Computed values

Formula & Space group & Case & Functional & Remark & Result \\
\hline
orthorhombic CrMnB$_4$ & Immm & - & r²SCAN & - & average Cr Bader charge 1.13 e; average Mn Bader charge 1.03 e; average B Bader charge -0.54 e \\
triclinic C$_{10}$H$_7$F$_3$N$_2$O$_2$S & P-1 & - & r2SCAN+rVV10 & - & average C Bader charge 0.26 e; average H Bader charge 0.12 e; average O Bader charge -1.38 e; average N Bader charge -1.00 e; average S Bader charge 3.29 e; average F Bader charge -0.68 e \\
monoclinic Cd$_6$S$_4$SeTe & Cm & - & Stillinger-Weber (force field) & - & frequency of the lowest Γ-point optical mode (negative values denote imaginary frequencies) 62.57 cm⁻¹ \\
tetragonal TiCoAl & I4mm & - & r²SCAN & - & volume per atom 13.4 Å^3/atom \\
tetragonal MgBi$_2$ & I4/mmm & - & r2SCAN+rVV10 & - & exfoliation energy normalised by in-plane area 33.6 meV/Å^2; layer exfoliation energy (ΔE$_{exf}$) 160 meV per atom; Fermi-level DOS of the isolated layer 0.45 per eV per atom; monolayer WF 3.66 eV; single-layer thickness (outermost atoms, center to center) 3.01 Å \\
monoclinic Y$_5$Nb$_2$O$_{12}$ & C2/m & - & r²SCAN & - & rms atomic displacement of yttrium per Cartesian direction at 298 K 0.066 Å; rms atomic displacement of niobium per Cartesian direction at 298 K 0.068 Å; rms atomic displacement of oxygen per Cartesian direction at 298 K 0.078 Å \\
orthorhombic LaAg$_3$ & Pmmn & - & r²SCAN & - & hyperbolic spectral bandwidth Δ(ħω) 0.00 eV; average interband ε₂ between 800 and 2500 nm 42 \\
trigonal Ba$_3$P$_2$ & P-3m1 & - & r²SCAN & - & band gap E$_g$ neglecting spin-orbit coupling (r2SCAN) 0.53 eV \\
tetragonal spinel LiZnNbO$_4$ & - & - & r²SCAN & - & calculated lowest direct bandgap 3.57 eV \\
orthorhombic AuInSnS$_3$ & Cmcm & hole carriers & r2SCAN + spin-orbit coupling & The undoped crystal's own electrons and holes change the coefficient by 10 μV/K or more up to 10¹⁸ per cm³ at 900 K, and the second set's often at heavier doping and lower temperature too. Those values hang on the gap, and on giving electrons and holes the same relaxation time. r2SCAN usually makes a gap too narrow. HSE06 gives these bands a gap of 1.26 eV & peak thermoelectric power factor per relaxation time at 900 K for a thermopower magnitude of 100 μV/K or more 28 ×10¹⁰ W/(m K² s) \\
monoclinic Sn(SO$_4$)$_2$·2H$_2$O & P2$_1$/c & - & r2SCAN+rVV10 & - & formation energy relative to the convex hull 0.0 meV per atom; cohesive energy of the solid 4.18 eV atom⁻¹; ρ 3.23 g/cm³; formation energy E$_f$ calculated with spin–orbit coupling (SOC) -1.389 eV atom⁻¹ \\
Pt$_6$Cu$_5$Sb & - & (001) surface slab, around 12 Å in thickness, indices relative to the ordered structure's axes, outermost Cu exchanged for Ni & SOGGA & - & electronic density of states near the Fermi level (within about 0.2 eV) 0.901 states/eV per atom; electron spin polarization in an energy window around E$_F$ -20.41 %; maximum site-projected spin moment 0.439 μB \\
tetragonal RbAc$_2$AlS$_5$ & I4/mcm & - & r2SCAN+rVV10 & - & principal component of the electric field gradient at the rubidium site -3.57 ×10²¹ V/m²; EFG asymmetry parameter η at the Rb site 0.00; abs(C$_Q$) for Rb 11.5 MHz; highest nuclear quadrupole resonance frequency of rubidium 5.77 MHz; principal component of the electric field gradient at the aluminum site -1.35 ×10²¹ V/m²; EFG asymmetry parameter η at the Al site 0.00 \\
triclinic K$_4$ZnSeS$_2$ & P-1 & temperature: 300 & r²SCAN & - & c-axis phonon thermal conductivity κ$_{ph}$ at T = 300 K (Boltzmann transport equation, r²SCAN meta-GGA) 0.53 W m-1 K-1 \\
tetragonal CaCu$_4$P$_3$ & P4/mmm & - & r²SCAN & - & bulk modulus B$_0$ 111 GPa \\
orthorhombic Na$_2$Mg$_2$RuH$_8$ & Pbam & - & r²SCAN & - & high-frequency relative permittivity 3.58; ionic dielectric constant 6.57; refractive index n 1.89; birefringence δ 0.167; reflectance R (hν < E$_g$) 0.095; electronic polarizability volume 15.0 Å³ per formula unit \\